{"compound": "Cu2 Ge1 S2 Se1", "space_group": "Imm2, orthorhombic", "method": "r2SCAN meta-GGA", "L*": 60, "a* coordinate in CIELAB color space": 3, "yellowness (b*)": -2, "CIELAB chroma C*": 3}
{"compound": "Al5 Cu1 Pd1 Sr1", "space_group": "Imm2, orthorhombic", "method": "r2SCAN meta-GGA", "L*": 82, "a* coordinate in CIELAB color space": -4, "yellowness (b*)": -2, "CIELAB chroma C*": 4}
{"compound": "Cs2Sn2Sb2Te", "space_group": "C2/m", "method": "r2SCAN+rVV10", "L*": 61, "a* coordinate in CIELAB color space": 1, "yellowness (b*)": -3, "CIELAB chroma C*": 3}
{"compound": "La3 Rh4 Zn4", "space_group": "Immm, orthorhombic", "method": "r2SCAN meta-GGA", "L*": 82, "a* coordinate in CIELAB color space": 0.00, "yellowness (b*)": 2, "CIELAB chroma C*": 2}
{"compound": "Y2PdZn5", "space_group": "Cmcm", "method": "r2SCAN meta-GGA", "L*": 86, "a* coordinate in CIELAB color space": -1, "yellowness (b*)": 16, "CIELAB chroma C*": 16}